First-principles data

Rb3NaCd2F9 (P-3m1) was studied in r2SCAN, where its distance to the convex hull equals 0.0 meV atom⁻¹, its cohesion energy equals 3.51 eV per atom, its DOS at the Fermi level equals 0.21 per eV per atom, its bare Sommerfeld coefficient equals 7.3 mJ/(mol K²) and its ρ equals 4.50 g/cm³.
Within r2SCAN, In$_{4}$CuPd (I422) is found to have a distance to the convex hull of 54 meV atom⁻¹, a cohesion energy of 3.16 eV per atom, a DOS at the Fermi level of 0.38 per eV per atom, a bare Sommerfeld coefficient of 5.34 mJ/(mol K²) and a ρ of 8.75 g/cm³.
Within r2SCAN, AuPt$_{4}$Ca (F-43m) is found to have a distance to the convex hull of 41 meV atom⁻¹, a cohesion energy of 5.23 eV per atom, a DOS at the Fermi level of 0.94 per eV per atom, a bare Sommerfeld coefficient of 13.32 mJ/(mol K²), a ρ of 15.84 g/cm³ and a formation energy E$_{f}$ calculated with spin–orbit coupling (SOC) of -0.504 eV per atom.
Al$_{4}$Pt$_{3}$IrSr$_{2}$ (P-4m2) was studied in r2SCAN, where its distance to the convex hull equals 14 meV atom⁻¹, its cohesion energy equals 5.23 eV per atom, its DOS at the Fermi level equals 0.39 per eV per atom, its bare Sommerfeld coefficient equals 9.1 mJ/(mol K²), its ρ equals 9.08 g/cm³ and its formation energy E$_{f}$ calculated with spin–orbit coupling (SOC) equals -0.994 eV per atom.
Within r2SCAN, Cu$_{5}$RuZr$_{6}$ (Cmmm) is found to have a distance to the convex hull of 51 meV atom⁻¹, a cohesion energy of 5.20 eV per atom, a DOS at the Fermi level of 0.84 per eV per atom, a bare Sommerfeld coefficient of 23.8 mJ/(mol K²) and a ρ of 7.72 g/cm³.
WNbTaTi (F-43m) was studied in r2SCAN, where its distance to the convex hull equals 51 meV atom⁻¹, its cohesion energy equals 6.76 eV per atom, its DOS at the Fermi level equals 1.10 per eV per atom, its bare Sommerfeld coefficient equals 10.32 mJ/(mol K²), its ρ equals 12.26 g/cm³ and its formation energy E$_{f}$ calculated with spin–orbit coupling (SOC) equals 0.003 eV per atom.
Within r²SCAN+rVV10, NaTlAu2Te2 (P-3m1) is found to have a distance to the convex hull of 23 meV atom⁻¹, a cohesion energy of 3.06 eV per atom, a DOS at the Fermi level of 0.03 per eV per atom, a bare Sommerfeld coefficient of 0.48 mJ/(mol K²), a ρ of 8.83 g/cm³ and a formation energy E$_{f}$ calculated with spin–orbit coupling (SOC) of -0.342 eV per atom.
Within r2SCAN, Sn$_{2}$La$_{4}$Sb (I-42d) is found to have a distance to the convex hull of 2 meV atom⁻¹, a cohesion energy of 4.61 eV per atom, a DOS at the Fermi level of 0.85 per eV per atom, a bare Sommerfeld coefficient of 13.93 mJ/(mol K²), a ρ of 6.44 g/cm³ and a formation energy E$_{f}$ calculated with spin–orbit coupling (SOC) of -1.069 eV per atom.